Calculated properties

* YCu2GaGe (P4/nmm): DFT (r2SCAN) imaginary dielectric function ε2 (interband only) at 0.5 eV 58, imaginary dielectric function ε2 (interband only) at 0.75 eV 33, imaginary dielectric function ε2 (interband only) at 1 eV 25, imaginary dielectric function ε2 (interband only) at 1.25 eV 18, imaginary dielectric function ε2 (interband only) at 1.5 eV 12, imaginary dielectric function ε2 (interband only) at 2 eV 13
* monoclinic PbGe₃STe₃ (Cm): DFT (r2SCAN) (remark: doubtful: it relaxed to a cell whose proportions differ from the given one's by over 8%) reciprocal of the direction-averaged inverse hole effective mass 0.292 m_e
* monoclinic ordered La₂Al₂Se₀.₅S₀.₅ (C2/m): DFT (r2SCAN) D(E) averaged from about 0.2 eV below to about 0.2 eV above EF 0.393 states/eV per atom
* Cr₂GeC MAX phase: DFT (r2SCAN) net spin moment 0.0 μ_B/atom